[r²SCAN] ZnH(OH) (Pnma): unit cell volume (Z = 4) = 158.7 Å³
[SevenNet-l3i5 (machine-learned potential)] ScYCO (P6₃mc, no. 186): unit cell volume = 122.6 Å³, number of atoms in the cell = 8
[r²SCAN] Pt₄Bi₄O₁₃ (F4̄3m, no. 216): conventional cell volume (84 atoms) = 1104 Å³
[r²SCAN] PtNi₃Co₄ (P4/mmm, no. 123): conventional cell volume = 90.88 Å³, number of formula units Z = 1
[MS-PBEl] ZrTa3Si2C6 (P3m1): volume of the conventional unit cell (12 atoms) = 159.4 Å³, volume per atom = 13.28 Å³
[revPBE] AuScZn2 (Fm-3m): unit cell volume = 269.6 Å³, number of formula units Z = 4
[r²SCAN] Mo3Au2 (I4/mmm): conventional cell volume (Z = 2) = 164.4 Å³, volume per atom = 16.44 Å³
[PET-OMAD-S (machine-learned potential)] SiSn (C2/c, no. 15): cell volume = 423.5 Å³, number of formula units Z = 8, volume per atom = 26.47 Å³
[r²SCAN+rVV10] LiAgI2 (I41/amd): volume of the conventional unit cell = 439.4 Å³, number of formula units Z = 4
[r²SCAN] Li2NaPb (Fm-3m): cell volume V = 341.4 Å³, number of atoms in the cell = 16, volume per atom = 21.34 Å³
[r²SCAN] BiNi₄Mn₄Sb₃ (P4̄3m, no. 215): unit cell volume (12 atoms) = 208.7 Å³, volume per atom = 17.39 Å³
[r²SCAN+D3(BJ)] GaInNa₂S₄ (I4̄, no. 82): unit-cell volume = 383.0 Å³, number of atoms in the cell = 16
[MEAM (force field)] Ni₂Fe₃Mn₂ (I4mm, no. 107): unit-cell volume = 164.3 Å³, number of formula units Z = 2, volume per atom = 11.74 Å³
[MACE-MPA-0 (machine-learned potential)] Al₂Cu₃ (C2/m, no. 12): unit cell volume = 129.8 Å³, number of formula units Z = 2
[GGA-PBEsol] Ni₂Mg₂Si₃ (C2/m, no. 12): cell volume V (14 atoms) = 194.4 Å³
[r²SCAN] NiCr₃ (Pm3̄n, no. 223): cell volume V = 87.98 Å³, number of atoms in the cell = 8, volume per atom = 11.00 Å³
[HSE] Ga₂In₂Sc₃N₇ (R3m, no. 160): volume of the conventional unit cell (hexagonal axes, Z = 3) = 467.0 Å³
[GGA-PBE] MnZnS₂ (P3m1, no. 156): unit cell volume (8 atoms) = 170.3 Å³
[HSE] cubic spinel zinc germanate: volume of the unit cell (56 atoms) = 582.5 Å³
[r²SCAN] CuMnO₅P (C2/c, no. 15): unit-cell volume = 352.3 Å³, number of atoms in the cell = 32, volume per atom = 11.01 Å³
[r²SCAN] SnPt₂Ba₄ (I4̄2d, no. 122): volume of the unit cell = 1017 Å³, number of formula units Z = 4
[rVV10] Pt₄NbSe₈Te₂ (P3m1, no. 156): unit-cell volume = 349.3 Å³, number of formula units Z = 1
[MACE-MPA-0+D3(BJ) (machine-learned potential)] germanium tetrafluoride (I4̄3m, no. 217): unit-cell volume (10 atoms) = 175.0 Å³
[r²SCAN] W₄Zr₃Hf₃N₆S₈Br₄F₂ (P3, no. 143): conventional cell volume = 578.1 Å³, number of formula units Z = 1